Computed values

At the optB88-vdW level, TaVSn2Se8 in No. 2 (remark: another spin order may be lower) shows a magnetic moment per formula unit of 1.45 μB.
At the r²SCAN level, KCuNb2O6 in No. 12 shows a magnetic moment per formula unit of 0.00 μB.
At the r²SCAN level, xenotime-type LuPO4 shows a magnetic moment per formula unit of 0.00 μB.
At the r²SCAN level, CrWCl2F4 in No. 12 (remark: another spin order may be lower) shows a magnetic moment per formula unit of 1.68 μB.
At the HSE06+D3 level, SiS2 in No. 146 shows a magnetic moment per formula unit of 0.00 μB.
According to HSE06, alpha-Fe2O3 in No. 167 has a magnetic moment per formula unit of 0.00 μB.
According to r²SCAN, Ce2Pt2Pb in No. 127 has a magnetic moment per formula unit of 0.00 μB.
At the r²SCAN level, Ba2CuTeO6 in No. 139 shows a magnetic moment per formula unit of 0.00 μB.
According to r²SCAN, ZrGa in No. 63 has a magnetic moment per formula unit of 0.00 μB.
According to PBE0, La3Si2 in P4/mbm has a magnetic moment per formula unit of 0.00 μB.
At the rev-vdW-DF2 level, rock salt NaH shows a magnetic moment per formula unit of 0.00 μB.
According to r²SCAN, RuO3 in No. 167 (remark: the magnetic order is undecided) has a magnetic moment per formula unit of 0.00 μB.
At the PBE level, V2MnFe in No. 123 shows a magnetic moment per formula unit of 0.58 μB.
According to PBEsol, Cs4IrO4 in No. 12 (remark: other calculations of this phase find no net moment) has a magnetic moment per formula unit of 2.98 μB.
At the HSE06+D3(BJ) level, C12H11Cl3CoN6 in No. 2 (remark: another spin order may be lower) shows a magnetic moment per formula unit of 3.00 μB.
At the r²SCAN+rVV10 level, Ba2SF2 in No. 164 shows a magnetic moment per formula unit of 0.00 μB.
At the LAK level, TaV2Mn3Sn2 in Amm2 (remark: doubtful; another spin order may be lower) shows a magnetic moment per formula unit of 6.34 μB.
At the r²SCAN level, Ba4TiNb9O18 in No. 123 shows a magnetic moment per formula unit of 0.00 μB.
At the r²SCAN level, YGa3S6 in No. 148 shows a magnetic moment per formula unit of 0.00 μB.
According to PBEsol, Nb2CrFe3 in No. 194 has a magnetic moment per formula unit of 1.69 μB.
At the r²SCAN+U+rVV10 level, RbMgNiCl6 in No. 5 shows a magnetic moment per formula unit of 0.00 μB.
At the r²SCAN+rVV10 level, MgRhSn4 in No. 140 shows a magnetic moment per formula unit of 0.00 μB.
According to r²SCAN+rVV10, In4SbS8 in No. 216 has a magnetic moment per formula unit of 0.00 μB.
According to vdW-DF-C09, Ta2Co3Ru in R-3m has a magnetic moment per formula unit of 0.02 μB.
At the r²SCAN level, ScHf in P-6m2 (remark: the magnetic order is undecided) shows a magnetic moment per formula unit of 0.2 μB.
At the HSE06 level, fluorite NpO2 shows a magnetic moment per formula unit of 3.0 μB.
According to r²SCAN+D4, TaO2I in No. 63 has a magnetic moment per formula unit of 0.00 μB.
According to AM05, MnNi5Ga4 in P4/mmm (remark: another spin order may be lower) has a magnetic moment per formula unit of 4.21 μB.
At the r²SCAN level, InAlS3 in No. 169 shows a magnetic moment per formula unit of 0.00 μB.
At the r²SCAN level, LiTi4Si4 in Pm shows a magnetic moment per formula unit of 0.00 μB.
At the r²SCAN level, Zn2Sn2Sb3P in C2 shows a magnetic moment per formula unit of 0.00 μB.
At the r²SCAN level, Cs(O2)2Cl in I4/mmm shows a magnetic moment per formula unit of 0.00 μB.